Simulation summary

Compound & Symmetry & Functional & Unit cell volume (Z = 2) [Å³] & Volume per atom [Å³] \\
\hline
Ni3CoSi8 & Cmmm & GGA-PBE & 316.0 & 13.17 \\